{"compound": "K3Ag3SbAs", "space_group": "R3m", "method": "DFT (r2SCAN)", "Debye temperature from elastic constants [K]": 167.3}
{"compound": "InBP2", "space_group": "R3m", "method": "DFT (PBEsol)", "Debye temperature from elastic constants [K]": 397.5}
{"compound": "CuBSSe", "space_group": "I212121", "method": "DFT (PBEsol)", "Debye temperature from elastic constants [K]": 452.6}
{"compound": "Sr4PbS5", "space_group": "I4/m", "method": "DFT (PBEsol)", "Debye temperature from elastic constants [K]": 299.2}
{"compound": "MgCd2ZnTe4", "space_group": "P-42m", "method": "GAM", "Debye temperature from elastic constants [K]": 175.1}
{"compound": "CdZn3S3Se", "space_group": "R3m", "method": "DFT (PBEsol)", "Debye temperature from elastic constants [K]": 289.9}
{"compound": "Ba2Zn4AlGaIn2", "space_group": "Amm2", "method": "DFT (PBEsol)", "Debye temperature from elastic constants [K]": 236.1}
{"compound": "BaGa2Se4", "space_group": "Cccm", "method": "DFT (r2SCAN)", "Debye temperature from elastic constants [K]": 200.0}